DFT results

Ir2NiAgAl4 in Cmmm; PBEsol+DMFT; electronic specific heat coefficient C_el/T: 5.672 mJ/(mol K²)
NiSb4Te7 in P-3m1, under 2 GPa; PBEsol+DMFT; electronic specific heat coefficient C_el/T: 20.14 mJ/(mol K²)
Ru2CoAl2 in I4/mmm; PBEsol+DMFT; electronic specific heat coefficient C_el/T: 65.45 mJ/(mol K²)
V4W in R-3m, under 3 GPa; PBEsol+DMFT; electronic specific heat coefficient C_el/T: 21.435 mJ/(mol K²)